r2SCAN gives AlBi2O6Ru (R-3, rhombohedral) a volume of the unit cell (hexagonal axes, 30 atoms) of 350.2 Å³ and a volume per atom of 11.67 Å³.

PET-MAD-S 1.6+D3(BJ) (machine-learned potential) predicts that AlB7P8 (P-6m2) has a cell volume (Z = 1) of 268.7 Å³.

r2SCAN gives LiBH4 (Cc) a cell volume V (24 atoms) of 197.5 Å³.

r2SCAN+D4 gives As2Ga4PSb (R3m, rhombohedral) a conventional cell volume (hexagonal axes) of 558.4 Å³, a number of atoms in the cell of 24 and a volume per atom of 23.27 Å³.

MACE-MPA-0 (machine-learned potential) gives Ga3AlP3Sb (P3m1) a unit cell volume of 184.7 Å³ and a number of formula units Z of 1.

GFN1-xTB (tight binding) predicts that Ge (P43212, tetragonal) has a volume of the conventional unit cell of 268.6 Å³ and a number of atoms in the cell of 12.

PET-OMAD-S (machine-learned potential) gives AlGaO3 (Cm, monoclinic) a conventional cell volume (Z = 2) of 132.7 Å³ and a volume per atom of 13.27 Å³.

PET-MAD-S 1.6 (machine-learned potential) predicts that Ga3InSb4 (P3m1, trigonal) has a unit cell volume of 243.4 Å³ and a number of formula units Z of 1.

PBEsol gives CoNi3Si8 (Cmmm, orthorhombic) a unit cell volume of 307.0 Å³ and a number of atoms in the cell of 24.

r2SCAN-L gives trigonal BaSi2 (P-3m1, trigonal) a unit cell volume of 76.14 Å³, a number of formula units Z of 1 and a volume per atom of 25.38 Å³.

PBEsol predicts that BiHf2NaO6 (I-42m, tetragonal) has a unit-cell volume of 259.7 Å³, a number of formula units Z of 2 and a volume per atom of 12.99 Å³.

r2SCAN+U predicts that F6FeKNi (P312, trigonal) has a unit cell volume (9 atoms) of 137.2 Å³ and a volume per atom of 15.24 Å³.